First-principles data

| Crystal | Symmetry | Method | Remark | Result |
|---|---|---|---|---|
| hexagonal LiVTe2 | P63/mmc | LAK | - | unit cell volume (8 atoms) 180.9 Å³; volume per atom 22.61 Å³ |
| monoclinic TiPtS2Se2 | P2/m | MACE-MPA-0+D3(BJ) (machine-learned potential) | - | unit cell volume (Z = 1) 117.2 Å³ |
| PdNi3Si4 | Pm | DFT-PBE | - | unit cell volume (8 atoms) 103.7 Å³ |
| monoclinic NiW2O7 | C2/m | r2SCAN+U+rVV10 | - | unit cell volume (Z = 2) 296.4 Å³ |
| Hf4CN3 | Pm-3m | PET-OMat-S (machine-learned potential) | - | unit cell volume 95.05 Å³; number of formula units Z 1 |
| monoclinic titanium tetrachloride | P2/c | rev-vdW-DF2 | - | unit cell volume (10 atoms) 247.4 Å³; volume per atom 24.74 Å³ |
| orthorhombic Sc2PtCuAl4 | Amm2 | DFT-r2SCAN | - | unit cell volume 268.2 Å³; number of formula units Z 2 |
| NbAu6Zn | P4/mmm | PET-OMat-S (machine-learned potential) | - | unit cell volume 141.8 Å³; number of atoms in the cell 8 |
| tetragonal ScHfAuZn | P4mm | PET-OMAD-S (machine-learned potential) | - | unit cell volume (4 atoms) 72.80 Å³ |
| L10 iron platinum | P4/mmm | PET-OMat-S (machine-learned potential) | - | unit cell volume (Z = 1) 26.02 Å³ |
| Cs2Mn2Cl7 | Cmmm | r2SCAN+U+rVV10 | - | unit cell volume 662.9 Å³; number of atoms in the cell 22; volume per atom 30.13 Å³ |
| hexagonal WMoRh6 | P-6m2 | DFT-r2SCAN | - | unit cell volume 112.2 Å³; number of atoms in the cell 8 |
| rhombohedral Ti4C3N | R-3m | MACE-MPA-0 (machine-learned potential) | - | unit cell volume (hexagonal axes, Z = 3) 240.9 Å³; volume per atom 10.04 Å³ |
| orthorhombic NpSi | Cmcm | DFT-PBEsol | - | unit cell volume 274.5 Å³; number of formula units Z 8 |
| ZrWV2 | Fm-3m | MS0 | - | unit cell volume (Z = 4) 252.3 Å³ |
| orthorhombic HfSn2GeO8 | Pmmm | DFT-PBEsol | - | unit cell volume 139.5 Å³; number of formula units Z 1 |
| orthorhombic Sr7Al4Sn9 | Fmm2 | DFT-r2SCAN | - | unit cell volume (Z = 4) 2488 Å³; volume per atom 31.10 Å³ |
| tetragonal Ti7Ni | I4/mmm | MEAM (force field) | doubtful: it relaxed to a cell whose proportions differ from the given one's by over 8% | unit cell volume (Z = 2) 264.8 Å³; volume per atom 16.55 Å³ |
| UO2 | Fm-3m | HSE06+D3 | - | unit cell volume 159.1 Å³; number of formula units Z 4; volume per atom 13.26 Å³ |
| SnSiO4 | P2/c | PET-OMAD-S (machine-learned potential) | - | unit cell volume 116.3 Å³; number of atoms in the cell 12 |
| Ti8C4N3 | C2/m | DFT-r2SCAN | - | unit cell volume 313.5 Å³; number of formula units Z 2; volume per atom 10.45 Å³ |
| triclinic Au2SbAsS4 | P1 | DFT-r2SCAN | - | unit cell volume 211.1 Å³; number of atoms in the cell 8; volume per atom 26.38 Å³ |
| SnSb2Se3S | Pnma | r2SCAN+rVV10 | - | unit cell volume 761.6 Å³; number of formula units Z 4 |
| orthorhombic Ti2SiGe | Pmmm | DFT-PBE | - | unit cell volume 61.82 Å³; number of atoms in the cell 4 |